DFT results

monoclinic La4BiPSe2 (P2/m, No. 10) by r2SCAN+rVV10 → Im ε_inter at ħω = 3 eV 6.8, Im ε_inter at ħω = 5 eV 7.5
monoclinic Y3Pd2Ga4 (C2/m, No. 12) by r2SCAN → Im ε_inter at ħω = 0.5 eV 41, Im ε_inter at ħω = 0.75 eV 34, Im ε_inter at ħω = 1 eV 36, Im ε_inter at ħω = 1.25 eV 48, Im ε_inter at ħω = 1.5 eV 35, Im ε_inter at ħω = 2 eV 17
monoclinic SrCu2Sn2 (C2/m, No. 12) by r2SCAN → Im ε_inter at ħω = 0.5 eV 25, Im ε_inter at ħω = 0.75 eV 20, Im ε_inter at ħω = 1 eV 14, Im ε_inter at ħω = 1.25 eV 12, Im ε_inter at ħω = 1.5 eV 14, Im ε_inter at ħω = 2 eV 16
orthorhombic Sr2Pt2Ag (Immm, No. 71) by r2SCAN → Im ε_inter at ħω = 0.5 eV 16, Im ε_inter at ħω = 0.75 eV 16, Im ε_inter at ħω = 1 eV 23, Im ε_inter at ħω = 1.25 eV 12, Im ε_inter at ħω = 1.5 eV 11, Im ε_inter at ħω = 2 eV 13